1. K4SnO4 (space group P-1), Cl on O's site, site 2i at 0.13 0.66 0.58, in the growth that favours it most: r2SCAN with HSE06 band edges energy of formation for net charge -1 with the electron chemical potential at the VBM 5.70 eV
2. akimotoite (magnesium metasilicate) (space group #148), O self-interstitial, optimal growth conditions for forming the defect: r2SCAN with HSE06 band edges (remark: further charges may be stable) energy of formation for net charge +1 with the electron chemical potential at the VBM 2.71 eV, energy of formation for net charge 0 with the electron chemical potential at the VBM 4.23 eV, energy of formation for net charge -1 with the electron chemical potential at the VBM 9.38 eV, energy of formation for net charge -2 with the electron chemical potential at the VBM 13.91 eV
3. Cu2ScGaO4 (space group P-3m1), Si on Ga's site, in the growth that favours it most: r2SCAN with HSE06 band edges energy of formation for net charge +1 with the electron chemical potential at the VBM 1.11 eV, energy of formation for net charge 0 with the electron chemical potential at the VBM 3.57 eV
4. rutile titania, H at the O position, optimal growth conditions for forming the defect: r2SCAN with HSE06 band edges (remark: further charges may be stable) energy of formation for net charge +1 with the electron chemical potential at the VBM -1.50 eV, energy of formation for net charge 0 with the electron chemical potential at the VBM 1.70 eV